Calculated properties

monoclinic AgSO4 (space group C2/c) by r2SCAN → density 4.04 g/cm³, energy above competing phases -16 meV/atom, cohesive energy 3.87 eV/atom
orthorhombic Cs2TeO4 (space group Pnma) by r2SCAN+rVV10 → strongest infrared line between 770 and 1250 cm⁻¹ 793 cm⁻¹, share of the strongest infrared line between 770 and 1250 cm⁻¹ in the strength of all 20 %, strength of the strongest infrared line between 770 and 1250 cm⁻¹ 396 km/mol per formula unit, strength per volume of all the infrared lines between 770 and 1250 cm⁻¹ 7.24 km/mol per Å³